Computed values

We ran r2SCAN on LaFeCoSi2 (I-4m2) and found that its nearest neighbours (Co–Si) is 2.30 Å, its nearest neighbours (Fe–Si) is 2.30 Å and its nearest neighbours (La–Si) is 3.19 Å.
When orthorhombic Al₅Pd₃Ca (#63) is calculated with r2SCAN, the nearest neighbours (Pd–Al) is 2.46 Å and the nearest neighbours (Ca–Pd) is 3.34 Å.
When trigonal PtFe₈Ti₃ (#156) is calculated with r2SCAN, the nearest neighbours (Fe–Fe) is 2.37 Å, the nearest neighbours (Ti–Fe) is 2.73 Å and the nearest neighbours (Fe–Pt) is 2.76 Å.
When LaMg5Ge2 (Immm) is calculated with r2SCAN, the nearest neighbours (Mg–Ge) is 2.75 Å and the nearest neighbours (La–Ge) is 3.20 Å.
We ran r2SCAN+U+rVV10 on Cu(HSeO3)2·2H2O (P21/c) and found that its nearest neighbours (H–O) is 0.98 Å, its nearest neighbours (Se–O) is 1.69 Å and its nearest neighbours (Cu–O) is 1.93 Å.
We ran r2SCAN on Ni6IrCu2 (C2/m) and found that its nearest neighbours (Ni–Cu) is 2.38 Å and its nearest neighbours (Ir–Ir) is 2.51 Å.
We ran r2SCAN+rVV10 on monoclinic CuBaKBr₄ (#11) and found that its nearest neighbours (Cu–Br) is 2.40 Å, its nearest neighbours (Ba–Br) is 3.18 Å and its nearest neighbours (K–Br) is 3.29 Å.
We ran r2SCAN on tetragonal Ga₈RhLa₂ (#123) and found that its nearest neighbours (Rh–Ga) is 2.57 Å, its nearest neighbours (Ga–Ga) is 2.63 Å and its nearest neighbours (La–Ga) is 3.11 Å.
We ran r2SCAN+rVV10 on Y6IrTe2 (P-62m) and found that its nearest neighbours (Y–Ir) is 2.83 Å and its nearest neighbours (Y–Te) is 3.22 Å.
We ran r2SCAN on PtSc6Se5 (C2/m) and found that its nearest neighbours (Pt–Sc) is 2.60 Å and its nearest neighbours (Sc–Se) is 2.75 Å.
When orthorhombic Ni₁₀HfCa (#47) is calculated with r2SCAN, the nearest neighbours (Ni–Ni) is 2.33 Å, the nearest neighbours (Hf–Ni) is 2.67 Å and the nearest neighbours (Ca–Ni) is 2.80 Å.
We ran r2SCAN+rVV10 on rhombohedral In₂PbSrI₆ (#146) and found that its nearest neighbours (Pb–I) is 3.20 Å, its nearest neighbours (Sr–I) is 3.24 Å and its nearest neighbours (In–I) is 3.46 Å.
When orthorhombic Mo₃Sr₄O₁₀ (#71) is calculated with r2SCAN+U, the nearest neighbours (Mo–O) is 1.95 Å and the nearest neighbours (Sr–O) is 2.42 Å.
When K2Fe(SO4)F3 (Pbcn) is calculated with r2SCAN+U, the nearest neighbours (S–O) is 1.46 Å, the nearest neighbours (Fe–F) is 1.90 Å and the nearest neighbours (K–O) is 2.69 Å.
When triclinic Ag₃Cr(NH₃)₆(CN)₆·2H₂O (#2) is calculated with r2SCAN+rVV10, the nearest neighbours (O–H) is 0.97 Å, the nearest neighbours (N–H) is 1.02 Å, the nearest neighbours (C–N) is 1.16 Å, the nearest neighbours (Ag–C) is 2.04 Å and the nearest neighbours (Cr–N) is 2.07 Å.
When La2RuGa6 (Fm-3m) is calculated with r2SCAN, the nearest neighbours (Ru–Ga) is 2.55 Å and the nearest neighbours (La–Ga) is 3.18 Å.
When orthorhombic BiSnCoLa₄ (#63) is calculated with r2SCAN, the nearest neighbours (La–Co) is 2.51 Å, the nearest neighbours (La–Sn) is 3.29 Å and the nearest neighbours (La–Bi) is 3.35 Å.
We ran r2SCAN on triclinic Au₃Ge₂Sb₂ (#2) and found that its nearest neighbours (Au–Ge) is 2.66 Å and its nearest neighbours (Au–Sb) is 2.75 Å.
We ran r2SCAN on tetragonal Au₂RhZr (#129) and found that its nearest neighbours (Zr–Rh) is 2.73 Å, its nearest neighbours (Rh–Au) is 2.83 Å and its nearest neighbours (Au–Au) is 2.93 Å.
We ran r2SCAN on hexagonal GaNbScC (#187) and found that its nearest neighbours (Nb–C) is 2.18 Å, its nearest neighbours (Sc–C) is 2.26 Å, its nearest neighbours (Nb–Ga) is 2.85 Å and its nearest neighbours (Sc–Ga) is 3.00 Å.
When Sc5Pt4Au (P4/mmm) is calculated with r2SCAN, the nearest neighbours (Sc–Pt) is 2.84 Å and the nearest neighbours (Sc–Au) is 2.93 Å.
When orthorhombic UBeBa₂S₅ (#36) is calculated with r2SCAN+rVV10, the nearest neighbours (Be–S) is 2.02 Å, the nearest neighbours (U–S) is 2.62 Å and the nearest neighbours (Ba–S) is 3.06 Å.
When tetragonal Ag₆Ba₂As₅ (#139) is calculated with r2SCAN, the nearest neighbours (As–As) is 2.51 Å, the nearest neighbours (Ag–As) is 2.72 Å and the nearest neighbours (Ba–As) is 3.44 Å.
We ran r2SCAN on TlNiPaS3 (Cmcm) and found that its nearest neighbours (Ni–S) is 2.25 Å, its nearest neighbours (Pa–S) is 2.65 Å and its nearest neighbours (Tl–S) is 3.27 Å.
We ran r2SCAN on orthorhombic Ag₃YCa₂ (#65) and found that its nearest neighbours (Y–Ag) is 3.07 Å and its nearest neighbours (Ca–Ag) is 3.16 Å.
When monoclinic Pb₂Ca₃SrTe₆ (#12) is calculated with r2SCAN+rVV10, the nearest neighbours (Ca–Te) is 3.16 Å, the nearest neighbours (Pb–Te) is 3.26 Å and the nearest neighbours (Sr–Te) is 3.29 Å.
We ran r2SCAN on monoclinic Au₃Sb₂ (#15) and found that its nearest neighbours (Au–Sb) is 2.68 Å.
When triclinic Au₂AgPd₄ (#1) is calculated with r2SCAN, the nearest neighbours (Pd–Au) is 2.78 Å, the nearest neighbours (Pd–Ag) is 2.79 Å, the nearest neighbours (Pd–Pd) is 2.79 Å and the nearest neighbours (Au–Au) is 2.82 Å.
We ran r2SCAN+rVV10 on cubic sodium tetraselenoantimonate (#217) and found that its nearest neighbours (Sb–Se) is 2.49 Å and its nearest neighbours (Na–Se) is 3.05 Å.
We ran r2SCAN+rVV10 on tetragonal SnTe₂ (tin ditelluride) (#139) and found that its nearest neighbours (Sn–Te) is 2.98 Å and its nearest neighbours (Te–Te) is 3.09 Å.
We ran r2SCAN on tetragonal AlInCu₂Pd₂Hf₂ (#115) and found that its nearest neighbours (Hf–Pd) is 2.70 Å, its nearest neighbours (Pd–Al) is 2.70 Å, its nearest neighbours (Hf–Cu) is 2.71 Å and its nearest neighbours (Cu–In) is 2.81 Å.
When tetragonal GaRuHfSc (#99) is calculated with r2SCAN, the nearest neighbours (Hf–Ru) is 2.76 Å, the nearest neighbours (Sc–Ru) is 2.82 Å and the nearest neighbours (Sc–Ga) is 2.88 Å.